Calculated properties

| Crystal | Space group | Theory | Reflectance (450 nm) [%] | Reflectance (550 nm) [%] | Reflectance (633 nm) [%] | Reflectance (650 nm) [%] |
|---|---|---|---|---|---|---|
| rhombohedral Sc<sub>3</sub>S<sub>2</sub> | R-3c, #167 | r2SCAN | 37 | 40 | 46 | 49 |